r2SCAN+U+rVV10 predicts that GaTiSnCl6 [C2] has an electrons per atom (filled shells, Ga 4s) of 1.9, a band centre from the valence band top (filled shells, Ga 4s) of -3.39 eV, an electrons per atom (filled shells, Ga 4p) of 0.8, an electrons per atom (filled shells, Ti 3d) of 2.4, a band centre from the valence band top (filled shells, Ti 3d) of -2.66 eV and an electrons per atom (filled shells, Sn 5s) of 1.9.

r2SCAN predicts that Rh3ZnGa2 [P-3m1] has an electrons per atom (filled shells, Ga 4p) of 2.2 and a band centre from the Fermi level (filled shells, Ga 4p) of -4.30 eV.

r2SCAN predicts that Ti3C2O [C2/m] has an electrons per atom (filled shells, Ti 3d) of 2.6, a band centre from the Fermi level (filled shells, Ti 3d) of -3.65 eV, an electrons per atom (filled shells, C 2p) of 3.4, a band centre from the Fermi level (filled shells, C 2p) of -3.75 eV, an electrons per atom (filled shells, O 2p) of 5.0 and a band centre from the Fermi level (filled shells, O 2p) of -6.56 eV.

r2SCAN predicts that Rb5KAu6 [Immm] has an electrons per atom (filled shells, Rb 4p) of 6.0, a band centre from the valence band top (filled shells, Rb 4p) of -11.74 eV, an electrons per atom (filled shells, K 3p) of 6.0, a band centre from the valence band top (filled shells, K 3p) of -14.45 eV, an electrons per atom (filled shells, Au 5d) of 9.9 and a band centre from the valence band top (filled shells, Au 5d) of -2.92 eV.